Q: What does r2SCAN with HSE06 band edges give for the O_As defect in BeSiAsP (space group No. 24) (in the growth that favours it most)?
A: The ΔEf(q = +1) with the Fermi energy at the VBM is 2.41 eV, the ΔEf(q = 0) with the Fermi energy at the VBM is 3.40 eV and the ΔEf(q = -1) with the Fermi energy at the VBM is 4.54 eV.

Q: What does PBEsol give for In2Ir2La(100) surface (space group No. 139) (8.6 Å film)?
A: The E_vac − EF is 4.05 eV.

Q: What does r2SCAN+rVV10 with HSE06 band edges give for I4/mmm Ca4As2O(001) on Pm-3m Mg3NF3(100)?
A: The band offset VBM(Ca4As2O) − VBM(Mg3NF3) is 2.29 eV and the band offset CBM(Ca4As2O) − CBM(Mg3NF3) is -1.33 eV.

Task: estimate the rVV10 result for Sn2NbS6 (space group No. 148).
Answer: softest optical mode frequency at q = 0 (negative if unstable) -102.6 1/cm

Q: What does r2SCAN+rVV10 give for Bi2CeK3Se6 (space group No. 12)?
A: The me* along a is 0.79 m0, the electron mass parallel to the b-axis is 0.79 m0 and the conduction-band effective mass normal to the (001) plane is 41 m0.

Q: What does r²SCAN give for Ga6CuRu5 (space group No. 71)?
A: The average interband ε₂ between 800 and 2500 nm is 29.

Task: estimate the r²SCAN result for RhRu2 (space group No. 12).
Answer: Rh-site Vzz -0.76 ×10²¹ V/m² and asymmetry parameter of the electric field gradient at Rh 0.44

Task: estimate the r2SCAN+U result for Fe4O3F5 (space group No. 63).
Answer: Pugh's ductility index (B/G) 2.51, longitudinal wave velocity 7.06 km s⁻¹, S-wave velocity VS 3.60 km s⁻¹, Debye sound velocity vD 4.04 km s⁻¹, characteristic Debye temperature Θ 536 K and glass limit of κ_lat 1.6 W/m-K

Q: What does evGW0@r2SCAN give for BiLi2RbBr3Cl3 (space group No. 1)?
A: The calculated Eg is 5.98 eV.

Task: estimate the r²SCAN result for Zn2Na2O3 (space group No. 96).
Answer: Na c-axis RMS displacement at 298 K 0.116 Å, root mean square atomic displacement (Na, ⊥ c, 298 K) 0.117 Å, Zn c-axis RMS displacement at 298 K 0.089 Å, root mean square atomic displacement (Zn, ⊥ c, 298 K) 0.089 Å, O c-axis RMS displacement at 298 K 0.097 Å and root mean square atomic displacement (O, ⊥ c, 298 K) 0.100 Å

Q: What does r²SCAN give for AgThPO (space group No. 166)?
A: The volume is 18.6 Å^3/atom.

Q: What does PBEsol give for CuZnLa2 (space group No. 38)?
A: The volume is 24.3 Å^3/atom.